Calculated properties

monoclinic CrKS4Sn (#6)
functional: r2SCAN meta-GGA
molar heat capacity at constant volume at 50 K: 36.4 J/(mol K)
molar heat capacity at constant volume at 100 K: 89.6 J/(mol K)
molar heat capacity at constant volume at 200 K: 142.1 J/(mol K)
molar heat capacity at constant volume at 298 K: 158.2 J/(mol K)
molar heat capacity at constant volume at 600 K: 170.1 J/(mol K)
molar heat capacity at constant volume at 1000 K: 172.9 J/(mol K)

rhombohedral lanthanum sulphate (La2(SO4)3) (#167)
functional: r2SCAN meta-GGA
molar heat capacity at constant volume at 50 K: 97 J/(mol K)
molar heat capacity at constant volume at 100 K: 158 J/(mol K)
molar heat capacity at constant volume at 200 K: 230 J/(mol K)
molar heat capacity at constant volume at 298 K: 280 J/(mol K)
molar heat capacity at constant volume at 600 K: 364 J/(mol K)
molar heat capacity at constant volume at 1000 K: 398 J/(mol K)
experiment: La2(SO4)3 (C2/c): heat capacity 66.9 cal/(mol K) (273 to 373 K)

Ba6Ga5O (R-3c)
functional: r2SCAN meta-GGA
molar heat capacity at constant volume at 50 K: 163 J/(mol K)
molar heat capacity at constant volume at 100 K: 246 J/(mol K)
molar heat capacity at constant volume at 200 K: 283 J/(mol K)
molar heat capacity at constant volume at 298 K: 292 J/(mol K)
molar heat capacity at constant volume at 600 K: 298 J/(mol K)
molar heat capacity at constant volume at 1000 K: 299 J/(mol K)

monoclinic B2S4Sr (#14)
functional: r2SCAN meta-GGA
molar heat capacity at constant volume at 50 K: 28.0 J/(mol K)
molar heat capacity at constant volume at 100 K: 63.0 J/(mol K)
molar heat capacity at constant volume at 200 K: 109.2 J/(mol K)
molar heat capacity at constant volume at 298 K: 134.4 J/(mol K)
molar heat capacity at constant volume at 600 K: 161.7 J/(mol K)
molar heat capacity at constant volume at 1000 K: 169.4 J/(mol K)

rhombohedral CaO2Sr (#166)
functional: r2SCAN meta-GGA
molar heat capacity at constant volume at 50 K: 12.0 J/(mol K)
molar heat capacity at constant volume at 100 K: 41.2 J/(mol K)
molar heat capacity at constant volume at 200 K: 74.8 J/(mol K)
molar heat capacity at constant volume at 298 K: 86.8 J/(mol K)
molar heat capacity at constant volume at 600 K: 96.4 J/(mol K)
molar heat capacity at constant volume at 1000 K: 98.4 J/(mol K)

trigonal BiInIrO6 (#163)
functional: r2SCAN meta-GGA
molar heat capacity at constant volume at 50 K: 42.3 J/(mol K)
molar heat capacity at constant volume at 100 K: 83.7 J/(mol K)
molar heat capacity at constant volume at 200 K: 144.9 J/(mol K)
molar heat capacity at constant volume at 298 K: 178.2 J/(mol K)
molar heat capacity at constant volume at 600 K: 210.6 J/(mol K)
molar heat capacity at constant volume at 1000 K: 219.6 J/(mol K)

SrCaZnAs2 (Cmc21)
functional: r²SCAN+rVV10
molar heat capacity at constant volume at 50 K: 42.0 J/(mol K)
molar heat capacity at constant volume at 100 K: 86.5 J/(mol K)
molar heat capacity at constant volume at 200 K: 113.0 J/(mol K)
molar heat capacity at constant volume at 298 K: 119.0 J/(mol K)
molar heat capacity at constant volume at 600 K: 123.5 J/(mol K)
molar heat capacity at constant volume at 1000 K: 124.0 J/(mol K)

monoclinic O5ScTi2 (#9)
functional: r²SCAN+U
molar heat capacity at constant volume at 50 K: 11.2 J/(mol K)
molar heat capacity at constant volume at 100 K: 47.2 J/(mol K)
molar heat capacity at constant volume at 200 K: 114.4 J/(mol K)
molar heat capacity at constant volume at 298 K: 150.4 J/(mol K)
molar heat capacity at constant volume at 600 K: 184.8 J/(mol K)
molar heat capacity at constant volume at 1000 K: 193.6 J/(mol K)

cubic O4SiV2 (#227)
functional: r²SCAN+U
molar heat capacity at constant volume at 50 K: 6.3 J/(mol K)
molar heat capacity at constant volume at 100 K: 33.6 J/(mol K)
molar heat capacity at constant volume at 200 K: 87.5 J/(mol K)
molar heat capacity at constant volume at 298 K: 119.0 J/(mol K)
molar heat capacity at constant volume at 600 K: 156.1 J/(mol K)
molar heat capacity at constant volume at 1000 K: 167.3 J/(mol K)

ZrSiO4 (I41/amd)
functional: r2SCAN meta-GGA
molar heat capacity at constant volume at 50 K: 6.6 J/(mol K)
molar heat capacity at constant volume at 100 K: 31.8 J/(mol K)
molar heat capacity at constant volume at 200 K: 74.4 J/(mol K)
molar heat capacity at constant volume at 298 K: 99.0 J/(mol K)
molar heat capacity at constant volume at 600 K: 131.4 J/(mol K)
molar heat capacity at constant volume at 1000 K: 142.2 J/(mol K)
experiment: heat capacity 97.8 J/(mol K) (zircon, ceramic)

ferroelectric caesium dihydrogen phosphate (CsH2PO4)
functional: r2SCAN meta-GGA
molar heat capacity at constant volume at 50 K: 44.0 J/(mol K)
molar heat capacity at constant volume at 100 K: 64.8 J/(mol K)
molar heat capacity at constant volume at 200 K: 90.4 J/(mol K)
molar heat capacity at constant volume at 298 K: 112.0 J/(mol K)
molar heat capacity at constant volume at 600 K: 152.8 J/(mol K)
molar heat capacity at constant volume at 1000 K: 174.4 J/(mol K)

tetragonal GeHg2P4Si (#82)
functional: r2SCAN meta-GGA
molar heat capacity at constant volume at 50 K: 55.2 J/(mol K)
molar heat capacity at constant volume at 100 K: 97.6 J/(mol K)
molar heat capacity at constant volume at 200 K: 152.8 J/(mol K)
molar heat capacity at constant volume at 298 K: 175.2 J/(mol K)
molar heat capacity at constant volume at 600 K: 192.8 J/(mol K)
molar heat capacity at constant volume at 1000 K: 196.8 J/(mol K)